Calculated properties

1. monoclinic V2CrLiO7 (C2, no. 5): r²SCAN+U energy above hull 0.0 meV/atom, density 3.51 g/cm³
2. rhombohedral Hf2GeSb (R3m, no. 160), neutral N interstitial, 28-atom cell, μ_i = μ_i(pure element): PET-OMat-S (machine-learned potential) defect formation energy -0.57 eV